DFT results

r²SCAN+rVV10 shifted to the HSE06 gap predicts that MgAs2S4 [C2/m] has a calculated absorption onset relative to the band gap of 0.05 eV, a direct absorption edge (α = 10 μm⁻¹) of 2.49 eV, an optical absorption coefficient for vertical transitions at a wavelength of 589 nm of 4.5 per μm and a limiting efficiency of a 0.5-micrometre-thick solar cell based on the direct absorption spectrum of 29.9 %.
r²SCAN+rVV10 shifted to the HSE06 gap predicts that AgScUSe4 [Imma] has a calculated absorption onset relative to the band gap of 0.01 eV, a direct absorption edge (α = 10 μm⁻¹) of 2.12 eV, an optical absorption coefficient for vertical transitions at a wavelength of 589 nm of 9.1 per μm and a limiting efficiency of a 0.5-micrometre-thick solar cell based on the direct absorption spectrum of 25.9 %.
r²SCAN shifted to the HSE06 gap gives Na2SrIrO4 [I-4m2, No. 119] a calculated absorption onset relative to the band gap of 0.08 eV, a direct absorption edge (α = 10 μm⁻¹) of 2.93 eV, an optical absorption coefficient for vertical transitions at a wavelength of 589 nm of 0.00 per μm and a limiting efficiency of a 0.5-micrometre-thick solar cell based on the direct absorption spectrum of 9.9 %.
r²SCAN+U shifted to the HSE06 gap predicts that Cr3Ti4(PO4)6 [P-1, No. 2] has a calculated absorption onset relative to the band gap of 0.48 eV, a direct absorption edge (α = 10 μm⁻¹) of 5.95 eV, an optical absorption coefficient for vertical transitions at a wavelength of 589 nm of 0.00 per μm and a limiting efficiency of a 0.5-micrometre-thick solar cell based on the direct absorption spectrum of 3.1 %.
r²SCAN+U shifted to the HSE06 gap predicts that CuMn2V3(PO4)6 [P1, No. 1] has a calculated absorption onset relative to the band gap of 0.01 eV, a direct absorption edge (α = 10 μm⁻¹) of 2.74 eV, an optical absorption coefficient for vertical transitions at a wavelength of 589 nm of 0.00 per μm and a limiting efficiency of a 0.5-micrometre-thick solar cell based on the direct absorption spectrum of 9.5 %.
r²SCAN shifted to the HSE06 gap gives Np2PuO6 [Immm, No. 71] a calculated absorption onset relative to the band gap of 0.05 eV, a direct absorption edge (α = 10 μm⁻¹) of 2.33 eV, an optical absorption coefficient for vertical transitions at a wavelength of 589 nm of 0.00 per μm and a limiting efficiency of a 0.5-micrometre-thick solar cell based on the direct absorption spectrum of 15.8 %.
r²SCAN+rVV10 shifted to the HSE06 gap gives orthorhombic zinc monoantimonide a calculated absorption onset relative to the band gap of 0.29 eV, a direct absorption edge (α = 10 μm⁻¹) of 1.56 eV, an optical absorption coefficient for vertical transitions at a wavelength of 589 nm of 57 per μm and a limiting efficiency of a 0.5-micrometre-thick solar cell based on the direct absorption spectrum of 14.0 %.
r²SCAN+rVV10 shifted to the HSE06 gap predicts that K2Al2Sb3 [P21/c, No. 14] has a calculated absorption onset relative to the band gap of 0.32 eV, a direct absorption edge (α = 10 μm⁻¹) of 2.50 eV, an optical absorption coefficient for vertical transitions at a wavelength of 589 nm of 2.9 per μm and a limiting efficiency of a 0.5-micrometre-thick solar cell based on the direct absorption spectrum of 21.0 %.
r²SCAN+rVV10 shifted to the HSE06 gap gives MgAs2 [P21/c, No. 14] a calculated absorption onset relative to the band gap of 0.14 eV, a direct absorption edge (α = 10 μm⁻¹) of 2.48 eV, an optical absorption coefficient for vertical transitions at a wavelength of 589 nm of 4.5 per μm and a limiting efficiency of a 0.5-micrometre-thick solar cell based on the direct absorption spectrum of 28.2 %.
r²SCAN+rVV10 shifted to the HSE06 gap gives Cs3ScNp2S6 [C2/m] a calculated absorption onset relative to the band gap of 0.26 eV, a direct absorption edge (α = 10 μm⁻¹) of 1.89 eV, an optical absorption coefficient for vertical transitions at a wavelength of 589 nm of 13 per μm and a limiting efficiency of a 0.5-micrometre-thick solar cell based on the direct absorption spectrum of 23.7 %.
r²SCAN+rVV10 shifted to the HSE06 gap gives PdH2Br6 [C2/c, No. 15] a calculated absorption onset relative to the band gap of 0.20 eV, a direct absorption edge (α = 10 μm⁻¹) of 2.11 eV, an optical absorption coefficient for vertical transitions at a wavelength of 589 nm of 9.4 per μm and a limiting efficiency of a 0.5-micrometre-thick solar cell based on the direct absorption spectrum of 22.5 %.
r²SCAN+rVV10 shifted to the HSE06 gap gives Fr4O5At [I4] a calculated absorption onset relative to the band gap of 0.07 eV, a direct absorption edge (α = 10 μm⁻¹) of 1.75 eV, an optical absorption coefficient for vertical transitions at a wavelength of 589 nm of 0.78 per μm and a limiting efficiency of a 0.5-micrometre-thick solar cell based on the direct absorption spectrum of 19.9 %.
r²SCAN+U shifted to the HSE06 gap gives Co2Mn3O8 [Pmn21, No. 31] a calculated absorption onset relative to the band gap of 0.08 eV, a direct absorption edge (α = 10 μm⁻¹) of 2.70 eV, an optical absorption coefficient for vertical transitions at a wavelength of 589 nm of 0.00 per μm and a limiting efficiency of a 0.5-micrometre-thick solar cell based on the direct absorption spectrum of 13.1 %.
r²SCAN+U+rVV10 shifted to the HSE06 gap gives ordered TiIBr0.5Cl0.5 [Pmn21, No. 31] a calculated absorption onset relative to the band gap of 0.07 eV, a direct absorption edge (α = 10 μm⁻¹) of 4.63 eV, an optical absorption coefficient for vertical transitions at a wavelength of 589 nm of 0.00 per μm and a limiting efficiency of a 0.5-micrometre-thick solar cell based on the direct absorption spectrum of 8.5 %.
r²SCAN shifted to the HSE06 gap gives La5AgTi2O7S5 [Pnma, No. 62] a calculated absorption onset relative to the band gap of 0.15 eV, a direct absorption edge (α = 10 μm⁻¹) of 3.41 eV, an optical absorption coefficient for vertical transitions at a wavelength of 589 nm of 0.00 per μm and a limiting efficiency of a 0.5-micrometre-thick solar cell based on the direct absorption spectrum of 6.0 %.
r²SCAN shifted to the HSE06 gap predicts that Sr3CaRu2O9 [P21/c, No. 14] has a calculated absorption onset relative to the band gap of 0.15 eV, a direct absorption edge (α = 10 μm⁻¹) of 2.99 eV, an optical absorption coefficient for vertical transitions at a wavelength of 589 nm of 0.00 per μm and a limiting efficiency of a 0.5-micrometre-thick solar cell based on the direct absorption spectrum of 7.5 %.
r²SCAN shifted to the HSE06 gap gives RhSbS3 [Pnma, No. 62] a calculated absorption onset relative to the band gap of 0.63 eV, a direct absorption edge (α = 10 μm⁻¹) of 2.04 eV, an optical absorption coefficient for vertical transitions at a wavelength of 589 nm of 16 per μm and a limiting efficiency of a 0.5-micrometre-thick solar cell based on the direct absorption spectrum of 16.1 %.
r²SCAN+rVV10 shifted to the HSE06 gap predicts that Sr3GaP3 [Pnma, No. 62] has a calculated absorption onset relative to the band gap of 0.34 eV, a direct absorption edge (α = 10 μm⁻¹) of 2.68 eV, an optical absorption coefficient for vertical transitions at a wavelength of 589 nm of 5.5 per μm and a limiting efficiency of a 0.5-micrometre-thick solar cell based on the direct absorption spectrum of 24.4 %.
r²SCAN+rVV10 shifted to the HSE06 gap predicts that LiBaP [P63/mmc, No. 194] has a calculated absorption onset relative to the band gap of 0.04 eV, a direct absorption edge (α = 10 μm⁻¹) of 2.27 eV, an optical absorption coefficient for vertical transitions at a wavelength of 589 nm of 3.9 per μm and a limiting efficiency of a 0.5-micrometre-thick solar cell based on the direct absorption spectrum of 27.1 %.
r²SCAN shifted to the HSE06 gap gives InCmS3 [Pmc21] a calculated absorption onset relative to the band gap of 0.06 eV, a direct absorption edge (α = 10 μm⁻¹) of 2.99 eV, an optical absorption coefficient for vertical transitions at a wavelength of 589 nm of 0.00 per μm and a limiting efficiency of a 0.5-micrometre-thick solar cell based on the direct absorption spectrum of 13.9 %.
r²SCAN+rVV10 shifted to the HSE06 gap gives Rb4Pr3NpS8 [R-3m, No. 166] (remark: 4f levels left out) a calculated absorption onset relative to the band gap of 0.06 eV, an optical absorption coefficient for vertical transitions at a wavelength of 589 nm of 3.0 per μm and a limiting efficiency of a 0.5-micrometre-thick solar cell based on the direct absorption spectrum of 23.6 %.
r²SCAN shifted to the HSE06 gap with spin–orbit coupling gives AlSiPo [R-3m, No. 166] a calculated absorption onset relative to the band gap of 0.82 eV, a direct absorption edge (α = 10 μm⁻¹) of 2.52 eV, an optical absorption coefficient for vertical transitions at a wavelength of 589 nm of 3.0 per μm and a limiting efficiency of a 0.5-micrometre-thick solar cell based on the direct absorption spectrum of 13.5 %.
r²SCAN+rVV10 shifted to the HSE06 gap gives Ba2CdSe3 [Pnma, No. 62] a calculated absorption onset relative to the band gap of 0.09 eV, a direct absorption edge (α = 10 μm⁻¹) of 3.38 eV, an optical absorption coefficient for vertical transitions at a wavelength of 589 nm of 0.00 per μm and a limiting efficiency of a 0.5-micrometre-thick solar cell based on the direct absorption spectrum of 9.0 %.
r²SCAN+U shifted to the HSE06 gap predicts that CsNaWF6 [P-31c, No. 163] has a calculated absorption onset relative to the band gap of 4.02 eV, a direct absorption edge (α = 10 μm⁻¹) of 6.43 eV, an optical absorption coefficient for vertical transitions at a wavelength of 589 nm of 0.053 per μm and a limiting efficiency of a 0.5-micrometre-thick solar cell based on the direct absorption spectrum of 0.2 %.